Calculated properties

## In3BP2As2 (Cmm2, No. 35)
DFT (PBEsol) results
unit cell volume: 359.5 Å³
number of formula units Z: 2
volume per atom: 22.47 Å³

## Ga2NbO5 (P-1, No. 2)
r2SCAN meta-GGA results
cell volume (32 atoms): 393.3 Å³

## KLaTi2O6 (Imm2, No. 44)
DFT (PBEsol) results
cell volume V: 235.0 Å³
number of formula units Z: 2
volume per atom: 11.75 Å³

## Dy3NiAl3Ge2 (P-62m)
r²SCAN+rVV10 results
volume of the conventional unit cell: 170.2 Å³
number of formula units Z: 1

## Sn4SSeTe2 (C2/m, No. 12)
PET-OMat-S (machine-learned potential) results
unit cell volume: 471.3 Å³
number of formula units Z: 2

## Zr3Ge2 (P4/mbm, No. 127)
r2SCAN meta-GGA results
unit-cell volume: 194.9 Å³
number of formula units Z: 2

## gamma-MoC (P-6m2, No. 187)
r2SCAN meta-GGA results
unit cell volume (Z = 1): 20.68 Å³
volume per atom: 10.34 Å³

## rock-salt KCl (Fm-3m, No. 225)
SevenNet-0 (machine-learned potential) results
unit-cell volume: 258.7 Å³
number of atoms in the cell: 8

## Sr2FeOsO6 (P4/mmm, No. 123)
PET-OMat-S (machine-learned potential) results
volume of the unit cell (Z = 1): 126.1 Å³

## Co3Pd2Ga8 (Cmmm)
r2SCAN meta-GGA results
volume of the unit cell (26 atoms): 384.3 Å³

## AuHg2 (P63/mmc, No. 194)
r²SCAN+rVV10 results
unit-cell volume: 126.2 Å³
number of atoms in the cell: 6
volume per atom: 21.03 Å³

## Hf4Al3C6 (P63/mmc, No. 194)
DFT (PBEsol) results
unit cell volume: 306.8 Å³
number of formula units Z: 2
volume per atom: 11.80 Å³

## Fe2Pd3CuC (Fd-3m, No. 227)
DFT (PBE) results
unit-cell volume: 1432 Å³
number of atoms in the cell: 112
volume per atom: 12.79 Å³

## Heusler ScPd2In (Fm-3m)
optB88-vdW results
unit cell volume: 285.3 Å³
number of atoms in the cell: 16
volume per atom: 17.83 Å³

## Zr3MoC2N2 (P-6m2)
DFT-LDA results
conventional cell volume: 90.48 Å³
number of atoms in the cell: 8
volume per atom: 11.31 Å³

## La3Cu3Bi4 (I-43d, No. 220)
r2SCAN meta-GGA results
cell volume (40 atoms): 1025 Å³